Computed values

| compound | space group | method | result |
|---|---|---|---|
| Al2Cu | P4/mmm | EAM (force field) | unit cell volume (3 atoms) 51.77 Å³ |
| Zr5Pb3S | P6_3/mcm | r²SCAN | unit cell volume 392.6 Å³; number of formula units Z 2 |
| CdGeBr4 | C2/m | r²SCAN+rVV10 | unit cell volume (Z = 2) 348.8 Å³; volume per atom 29.07 Å³ |
| RhSn2 | I4/mcm | PBE+D3 | unit cell volume (Z = 4) 234.2 Å³ |